formula, space group, method, remark, electro-optic tensor element r33 [pm/V], electro-optic tensor element r13 [pm/V], electro-optic tensor element r23 [pm/V], electro-optic tensor element r31 [pm/V]
ZrTe5, Cm, r²SCAN and r²SCAN+rVV10, signs depend on the cell's orientation, 1.48, 0.96, 0.95, 0.07